RbSr2IO6 (R-3) by r2SCAN meta-GGA → Vzz(Rb) 4.59 ×10²¹ V/m², quadrupole asymmetry parameter for rubidium 0.00, absolute value of eQV_zz/h at the rubidium nucleus 14.8 MHz, Rb NQR frequency ν_NQR (highest line) 7.41 MHz, Vzz(Sr) 5.85 ×10²¹ V/m², quadrupole asymmetry parameter for strontium 0.00
Ga3Ge (I4/mmm) by r2SCAN meta-GGA → Vzz(Ge) 6.83 ×10²¹ V/m², quadrupole asymmetry parameter for germanium 0.00, absolute value of eQV_zz/h at the germanium nucleus 32.4 MHz, Ge NQR frequency ν_NQR (highest line) 5.40 MHz
MgZr4Te8 (C2/m) by r2SCAN+rVV10 → Vzz(Mg) -0.64 ×10²¹ V/m², quadrupole asymmetry parameter for magnesium 0.03, absolute value of eQV_zz/h at the magnesium nucleus 3.08 MHz, Mg NQR frequency ν_NQR (highest line) 0.924 MHz
VRhAl5 (P4/mmm) by r2SCAN meta-GGA → Vzz(V) 0.25 ×10²¹ V/m², quadrupole asymmetry parameter for vanadium 0.00, absolute value of eQV_zz/h at the vanadium nucleus 0.314 MHz, V NQR frequency ν_NQR (highest line) 0.067 MHz, Vzz(Rh) 1.45 ×10²¹ V/m², quadrupole asymmetry parameter for rhodium 0.00
Sc2Ag2Al (Cmmm) by r2SCAN meta-GGA → Vzz(Al) 1.97 ×10²¹ V/m², quadrupole asymmetry parameter for aluminum 0.28, absolute value of eQV_zz/h at the aluminum nucleus 6.97 MHz, Al NQR frequency ν_NQR (highest line) 2.06 MHz
Cr5Ge3C (P63/mcm) by r2SCAN meta-GGA → Vzz(Ge) 9.28 ×10²¹ V/m², quadrupole asymmetry parameter for germanium 0.86, absolute value of eQV_zz/h at the germanium nucleus 44.0 MHz, Ge NQR frequency ν_NQR (highest line) 6.87 MHz, Vzz(C) -0.46 ×10²¹ V/m², quadrupole asymmetry parameter for carbon 0.00
PbTcO4I (C2/m) by r2SCAN+rVV10 → Vzz(I) -23.5 ×10²¹ V/m², quadrupole asymmetry parameter for iodine 0.73, absolute value of eQV_zz/h at the iodine nucleus 392 MHz, I NQR frequency ν_NQR (highest line) 108 MHz
NaNiUS3 (Cmcm) by r2SCAN meta-GGA → Vzz(Na) 0.22 ×10²¹ V/m², quadrupole asymmetry parameter for sodium 0.85, absolute value of eQV_zz/h at the sodium nucleus 0.556 MHz, Na NQR frequency ν_NQR (highest line) 0.309 MHz, Vzz(Ni) -3.93 ×10²¹ V/m², quadrupole asymmetry parameter for nickel 0.67